Hf2BiNaO6 (Imm2) (+2% strain applied along the [001] axis) was studied in GW (G0W0 from r2SCAN), where its calculated band gap equals 4.5 eV. Within hybrid DFT (HSE06), CoKBr2F (P2_1/m) is found to have a calculated band gap of 4.0 eV. GaIn2Te2Se (P-3m1) ((11-20)-plane biaxial strain: +1.5%) was studied in DFT (r2SCAN), where its calculated band gap equals 0.0 eV. Bi4PtRh3 (P2/m) was studied in DFT (r2SCAN), where its calculated band gap equals 0.0 eV. Within DFT (r2SCAN), PdCa3P2 (Pnma) is found to have a calculated band gap of 0.4 eV. The (100) surface of TaMo6 (I4/mmm) (4.7 Å film) was studied in HISS, where its calculated band gap equals 0.0 eV. Within BEEF-vdW, the (10-10) facet of AcOH (R-3m) (7.2 Å thick) is found to have a calculated band gap of 2.1 eV. ZnCaTeO5 (C2/c) was studied in hybrid DFT (HSE06), where its calculated band gap equals 3.8 eV.